Calculated properties

## C$_{22}$H$_8$F$_{14}$N$_2$O$_4$ [P$\bar{1}$, #2]
r2SCAN+rVV10 shifted to the HSE06 gap results
onset of direct absorption at 1 per μm: 2.95 eV
theoretical onset above band gap: 0.18 eV
onset of direct absorption at 10 per μm: 2.95 eV
direct absorption at 589 nm: 0.00 per μm
efficiency of an ideal solar cell 0.5 μm thick by direct absorption: 4.7 %

## V(BF$_4$)F [C2/c, #15]
r2SCAN+U shifted to the HSE06 gap results
onset of direct absorption at 1 per μm: 5.73 eV
theoretical onset above band gap: 1.33 eV
onset of direct absorption at 10 per μm: 6.15 eV
direct absorption at 589 nm: 0.00 per μm
efficiency of an ideal solar cell 0.5 μm thick by direct absorption: 0.0 %

## C12H13ClO4 [P-1]
r2SCAN+rVV10 shifted to the HSE06 gap results
onset of direct absorption at 1 per μm: 3.87 eV
theoretical onset above band gap: 0.00 eV
onset of direct absorption at 10 per μm: 3.88 eV
direct absorption at 589 nm: 0.00 per μm
efficiency of an ideal solar cell 0.5 μm thick by direct absorption: 0.1 %

## CsGdSiS4 [P212121]
r2SCAN+rVV10 shifted to the HSE06 gap results
onset of direct absorption at 1 per μm: 3.93 eV
theoretical onset above band gap: 0.04 eV
onset of direct absorption at 10 per μm: 4.52 eV
direct absorption at 589 nm: 0.00 per μm
efficiency of an ideal solar cell 0.5 μm thick by direct absorption: 0.1 %

## CHLiO$_2$ [C2/c, #15]
r2SCAN+rVV10 shifted to the HSE06 gap results
onset of direct absorption at 1 per μm: 7.02 eV
theoretical onset above band gap: 0.14 eV
onset of direct absorption at 10 per μm: 7.20 eV
direct absorption at 589 nm: 0.00 per μm
efficiency of an ideal solar cell 0.5 μm thick by direct absorption: 0.0 %

## thallium dihydrogen arsenate [I$\bar{4}$2d, #122]
r2SCAN shifted to the HSE06 gap results
onset of direct absorption at 1 per μm: 5.59 eV
theoretical onset above band gap: 0.14 eV
onset of direct absorption at 10 per μm: 5.60 eV
direct absorption at 589 nm: 0.00 per μm
efficiency of an ideal solar cell 0.5 μm thick by direct absorption: 0.0 %

## Cs2AlP3O10 [P21/c]
r2SCAN shifted to the HSE06 gap results
onset of direct absorption at 1 per μm: 7.93 eV
theoretical onset above band gap: 1.39 eV
onset of direct absorption at 10 per μm: 8.90 eV
direct absorption at 589 nm: 0.00 per μm
efficiency of an ideal solar cell 0.5 μm thick by direct absorption: 0.0 %

## C$_{14}$H$_{20}$MnN$_2$O$_{10}$ [P$\bar{1}$, #2]
r2SCAN+rVV10 shifted to the HSE06 gap results
onset of direct absorption at 1 per μm: 4.02 eV
theoretical onset above band gap: 0.27 eV
onset of direct absorption at 10 per μm: 5.25 eV
direct absorption at 589 nm: 0.00 per μm
efficiency of an ideal solar cell 0.5 μm thick by direct absorption: 0.0 %